Simulation summary

Task: estimate the r2SCAN+rVV10 result for amorphous Si64B29Al7 oxynitride with 64% N (remark: a learned potential made the glass).
Answer: S_vib(300 K) 1.26 k_B per atom and zero point energy EZP 116 meV/atom

Task: estimate the r2SCAN+rVV10 result for amorphous C50Si50 (density 2.539 g/cm³) (remark: a learned potential made the glass; the glass is under strong stress).
Answer: S_vib(300 K) 1.37 k_B per atom and zero point energy EZP 95.4 meV/atom

Q: What does r2SCAN+rVV10 give for amorphous As17Te83 (at.%) (remark: a learned potential made the glass)?
A: The S_vib(300 K) is 6.05 k_B per atom and the zero point energy EZP is 17.7 meV/atom.

Q: What does r2SCAN+rVV10 give for amorphous (SiO2)0.667(K2O)0.193(Na2O)0.14 (remark: a learned potential made the glass)?
A: The S_vib(300 K) is 2.41 k_B per atom and the zero point energy EZP is 82.2 meV/atom.

Task: estimate the r2SCAN+rVV10 result for amorphous H31B27C23N19 (density 2.721 g/cm³) (remark: a learned potential made the glass; the glass is under strong stress).
Answer: S_vib(300 K) 0.490 k_B per atom and zero point energy EZP 210 meV/atom

Q: What does r²SCAN give for amorphous Co80Ta20 (at.%) (remark: a learned potential made the glass)?
A: The S_vib(300 K) is 3.86 k_B per atom and the zero point energy EZP is 33.6 meV/atom.

Task: estimate the r2SCAN+rVV10 result for amorphous (HfO2)0.78(WO3)0.22 (remark: a learned potential made the glass).
Answer: S_vib(300 K) 2.48 k_B per atom and zero point energy EZP 69.9 meV/atom

Q: What does r2SCAN+rVV10 give for amorphous C76H24 (density 2.646 g/cm³) (remark: a learned potential made the glass; the glass is under strong stress)?
A: The S_vib(300 K) is 0.443 k_B per atom and the zero point energy EZP is 212 meV/atom.